First-principles data

| compound | symmetry | functional | remark | result |
|---|---|---|---|---|
| Al2Au2Se3S | Pm | PBEsol+D3(BJ) | doubtful: it relaxed to a cell whose proportions differ from the given one's by over 8% | volume of the conventional unit cell 175.2 Å³; number of formula units Z 1; volume per atom 21.91 Å³ |
| H2PbRu2As2O10 | C2/m | PET-OMat-S (machine-learned potential) | not the ground state | volume of the conventional unit cell 415.4 Å³; number of atoms in the cell 34; volume per atom 12.22 Å³ |
| CsBrF4 (cesium tetrafluorobromate) | C2/c | r²SCAN | - | unit cell volume 511.0 Å³; number of formula units Z 4 |
| NiGa2S4 (nickel gallium sulfide) | I-4 | GGA-PBEsol | - | unit cell volume (14 atoms) 273.7 Å³; volume per atom 19.55 Å³ |